{"formula": "SnTi2", "sg": "Cmcm", "xc": "r²SCAN", "average Bader volume of Ti [Å³]": 14.0, "average Bader volume of Sn [Å³]": 27.7}
{"formula": "YMg14Al", "sg": "Amm2", "xc": "r²SCAN", "average Bader volume of Y [Å³]": 21.6, "average Bader volume of Mg [Å³]": 19.5, "average Bader volume of Al [Å³]": 50.1}